Simulation summary

When InAlO₃ (P6₃/mmc, #194) is calculated with r²SCAN, the VBM shift per unit temperature at room temperature excluding lattice expansion is 0.34 meV/K, the shift of the valence band top due to zero-point vibrations in a fixed cell is 303 meV and the phonon-induced shift of the valence band top at room temperature in a fixed cell is 347 meV. When CaY₂O₄ (Fd3̄m, #227) is calculated with r²SCAN, the VBM shift per unit temperature at room temperature excluding lattice expansion is 0.36 meV/K, the shift of the valence band top due to zero-point vibrations in a fixed cell is 276 meV and the phonon-induced shift of the valence band top at room temperature in a fixed cell is 331 meV. We ran r²SCAN on MgZnSe2 (Pmc21) and found that its VBM shift per unit temperature at room temperature excluding lattice expansion is 0.32 meV/K, its shift of the valence band top due to zero-point vibrations in a fixed cell is 63 meV and its phonon-induced shift of the valence band top at room temperature in a fixed cell is 133 meV. We ran r²SCAN on YAP (yttrium orthoaluminate) and found that its fixed-lattice dE_CBM/dT at room temperature is -0.41 meV/K, its zero-point renormalization of the conduction band minimum at fixed lattice parameters is -307 meV and its conduction band edge shift at room temperature (fixed lattice) is -372 meV. We ran r²SCAN on CuBe₂GaSe₄ (I4̄2m, #121) and found that its fixed-lattice dE_CBM/dT at room temperature is -0.29 meV/K, its zero-point renormalization of the conduction band minimum at fixed lattice parameters is -66 meV and its conduction band edge shift at room temperature (fixed lattice) is -123 meV. When ordered Mg₀.₅Cd₀.₅Se (P4̄m2, #115) is calculated with r²SCAN, the VBM shift per unit temperature at room temperature excluding lattice expansion is 0.33 meV/K, the shift of the valence band top due to zero-point vibrations in a fixed cell is 56 meV and the phonon-induced shift of the valence band top at room temperature in a fixed cell is 127 meV. We ran r²SCAN on ordered MgSe₀.₅S₀.₅ (R3̄m, #166) and found that its fixed-lattice dE_CBM/dT at room temperature is -0.05 meV/K, its zero-point renormalization of the conduction band minimum at fixed lattice parameters is -51 meV and its conduction band edge shift at room temperature (fixed lattice) is -53 meV.